According to HSE06 + SOC, electrons in K5Te3 [I4/m] has a highest power factor over relaxation time (300 K) of 28 ×10¹⁰ W/(m K² s), a highest power factor over relaxation time (600 K) of 38 ×10¹⁰ W/(m K² s) and a highest power factor over relaxation time (900 K) of 44 ×10¹⁰ W/(m K² s).

According to r2SCAN+rVV10 and HSE06, C$_6$H$_8$CoO$_4$ [C2/c] has an electronic permittivity of 2.59, an ionic permittivity of 2.11, a refractive index of 1.61, a birefringence of 0.075, a reflectance below the gap of 0.054 and an electronic polarisability of 13.9 Å³ per formula unit.

According to r2SCAN+U, Ag$_2$ZnCoF$_6$ [P2$_1$/c] has an elastic constant (C44) of 25.8 GPa, an elastic constant (C55) of 24.8 GPa, an elastic constant (C66) of 24.7 GPa, an elastic constant (C15) of 0.0 GPa, an elastic constant (C25) of -1.0 GPa and an elastic constant (C35) of 0.5 GPa.

At the r2SCAN with HSE06 band edges level, a K-site vacancy in K$_6$Si$_2$O$_7$ [P2$_1$/c] (atomic position 4e: 0.47, 0.15, 0.09) (remark: further charges may be stable) shows an emission width at 300 K (electron capture at charge 0) of 0.73 eV.